DFT results

Crystal  Symmetry  Method  Result
monoclinic CrICl2  C2/m, #12  r2SCAN+U+rVV10  Cr spin moment magnitude (with SOC) 2.83 μB
tetragonal UFe2Ni  P4/mmm, #123  DFT-r2SCAN  U spin moment magnitude (with SOC) 1.59 μB; Fe spin moment magnitude (with SOC) 1.92 μB; Ni spin moment magnitude (with SOC) 0.18 μB; net spin magnetic moment including spin–orbit interaction 1.70 μB per formula unit
monoclinic Li2BiMnS4  P2/m, #10  DFT-r2SCAN  Mn spin moment magnitude (with SOC) 3.93 μB; net spin magnetic moment including spin–orbit interaction 4.00 μB per formula unit
orthorhombic MnIr5  Amm2, #38  DFT-r2SCAN  Mn spin moment magnitude (with SOC) 3.45 μB
CeGaSn2Cl8  P-1  r2SCAN+U  Ce spin moment magnitude (with SOC) 0.98 μB; net spin magnetic moment including spin–orbit interaction 0.99 μB per formula unit
orthorhombic La2CoSn4  Amm2, #38  DFT-r2SCAN  Co spin moment magnitude (with SOC) 1.32 μB
orthorhombic YMgTe2  Amm2, #38  r2SCAN+rVV10  Y spin moment magnitude (with SOC) 0.17 μB
triclinic Cs2UI4Br2  P-1, #2  r2SCAN+U  U spin moment magnitude (with SOC) 1.84 μB; net spin magnetic moment including spin–orbit interaction 1.90 μB per formula unit
Rb3NpSn2Te6  C2/m  r2SCAN+rVV10  Np spin moment magnitude (with SOC) 3.13 μB
orthorhombic CePt  Cmcm, #63  DFT-r2SCAN  Ce spin moment magnitude (with SOC) 0.88 μB; net spin magnetic moment including spin–orbit interaction 1.00 μB per formula unit
monoclinic CsCoUSe3  P21/m, #11  r2SCAN+rVV10  Co spin moment magnitude (with SOC) 2.06 μB; U spin moment magnitude (with SOC) 2.05 μB
CsMnPaSe3  Cmcm  r2SCAN+rVV10  Mn spin moment magnitude (with SOC) 3.84 μB; Pa spin moment magnitude (with SOC) 0.94 μB; net spin magnetic moment including spin–orbit interaction 3.07 μB per formula unit
trigonal KNaPuBr6  P-31c, #163  r2SCAN+U  Pu spin moment magnitude (with SOC) 3.83 μB; net spin magnetic moment including spin–orbit interaction 3.87 μB per formula unit
monoclinic Pd7Pt3Cu2  P2/m, #10  DFT-r2SCAN  Pd spin moment magnitude (with SOC) 0.04 μB; Pt spin moment magnitude (with SOC) 0.04 μB; net spin magnetic moment including spin–orbit interaction 0.40 μB per formula unit
MoPd12Sn3  P4/mmm  DFT-r2SCAN  Mo spin moment magnitude (with SOC) 1.08 μB; net spin magnetic moment including spin–orbit interaction 1.34 μB per formula unit
monoclinic Ni5Pd2Pt5  C2/m, #12  DFT-r2SCAN  Ni spin moment magnitude (with SOC) 0.96 μB; Pd spin moment magnitude (with SOC) 0.29 μB; Pt spin moment magnitude (with SOC) 0.38 μB; net spin magnetic moment including spin–orbit interaction 6.83 μB per formula unit